compound & space group & theory & remark & result \\
\hline
Ba₂Cu₂O₂Te₂Zn & Cmce & HSEsol & - & total spin moment 0.00 μB/formula unit \\
Cu₂Gd₂La₂MnO₁₀ & P2₁/c & r2SCAN+U & the magnetic order is undecided & net moment per formula unit 0.00 μB \\